Rb3SnBr6 (R-3) by r2SCAN+rVV10 → distance to the convex hull 48 meV/atom, E_coh 3.00 eV per atom, mass density 3.71 g cm⁻³, formation energy per atom including spin-orbit coupling -1.510 eV per atom
PbInO5As (C2/c) by r2SCAN → distance to the convex hull 2 meV/atom, E_coh 4.36 eV per atom, mass density 6.88 g cm⁻³, formation energy per atom including spin-orbit coupling -1.527 eV per atom
ScF3 (P6/mmm) by r2SCAN → distance to the convex hull 9 meV/atom, E_coh 5.91 eV per atom, mass density 2.37 g cm⁻³ [measured: ScF3 (Pm-3m): cohesive energy = 5.86 eV per atom (heats of formation); ScF3 (rhombohedral): density = 2.5 g/cm³]
TlSrTeI (R3m) by r2SCAN+rVV10 → distance to the convex hull 33 meV/atom, E_coh 3.41 eV per atom, mass density 5.62 g cm⁻³, formation energy per atom including spin-orbit coupling -1.310 eV per atom
CeCsI4 (C2/c) by r2SCAN+U → distance to the convex hull 58 meV/atom, mass density 4.42 g cm⁻³
In2TlNa3Br6 (C2/m) by r2SCAN+rVV10 → distance to the convex hull 43 meV/atom, E_coh 2.92 eV per atom, mass density 4.49 g cm⁻³, formation energy per atom including spin-orbit coupling -1.244 eV per atom
Sc2H3P3O9 (P63/m) by r2SCAN → distance to the convex hull 8 meV/atom, E_coh 5.41 eV per atom, mass density 2.34 g cm⁻³
NpBi6O12 (R-3) by r2SCAN → distance to the convex hull 0.0 meV/atom, E_coh 4.44 eV per atom, mass density 9.04 g cm⁻³, formation energy per atom including spin-orbit coupling -1.563 eV per atom
LiCsAs (C2/m) by r2SCAN+rVV10 → distance to the convex hull 59 meV/atom, E_coh 2.46 eV per atom, mass density 4.12 g cm⁻³
RhCeSi (Pnma) by r2SCAN → distance to the convex hull 2 meV/atom, E_coh 5.70 eV per atom, mass density 8.13 g cm⁻³
CuNi2(PO4)2 (P21/c) by r2SCAN+U → distance to the convex hull 0.0 meV/atom, mass density 4.35 g cm⁻³
Cs2S2 (Immm) by r2SCAN+rVV10 → distance to the convex hull 12 meV/atom, E_coh 3.08 eV per atom, mass density 3.30 g cm⁻³ [measured: density = 3.83 g/cm³]
NpAcCs2Se4 (P2/m) by r2SCAN+rVV10 → distance to the convex hull 10 meV/atom, E_coh 4.58 eV per atom, mass density 6.01 g cm⁻³, formation energy per atom including spin-orbit coupling -1.914 eV per atom
HfMgNa2S4 (P2/m) by r2SCAN → distance to the convex hull 10 meV/atom, E_coh 4.46 eV per atom, mass density 3.93 g cm⁻³, formation energy per atom including spin-orbit coupling -1.699 eV per atom
C15H11BF2N2 (C2/c) by r2SCAN+rVV10 → distance to the convex hull 201 meV/atom, E_coh 5.40 eV per atom, mass density 1.47 g cm⁻³
NpBa2K3O6 (C2/m) by r2SCAN+U → distance to the convex hull 0.0 meV/atom, mass density 5.22 g cm⁻³